First-principles data

compound & space group & method & result \\
\hline
GeSe & C2/m & rev-vdW-DF2 & volume of the conventional unit cell 199.2 Å³; number of atoms in the cell 8 \\
Co2TiSi2 & I4/mmm & BEEF-vdW & volume of the conventional unit cell 128.4 Å³; number of formula units Z 2 \\
Rb2Ce2USe6 & C2/m & r2SCAN+rVV10 & volume of the conventional unit cell (Z = 2) 768.9 Å³; volume per atom 34.95 Å³ \\
LiSnAs & P63mc & r2SCAN & volume of the conventional unit cell (6 atoms) 137.8 Å³ \\
AlB2-type MgB2 & P6/mmm & WC & volume of the conventional unit cell (Z = 1) 29.05 Å³ \\
Zr2VPd3Si3 & Amm2 & PET-OMat-S (machine-learned potential) & volume of the conventional unit cell (Z = 2) 284.8 Å³ \\
ScCuCo2S4 & P4/mmm & PBE & volume of the conventional unit cell (Z = 1) 125.0 Å³ \\
TaI3Br & C2/m & HSE06+D3 & volume of the conventional unit cell 725.6 Å³; number of atoms in the cell 20 \\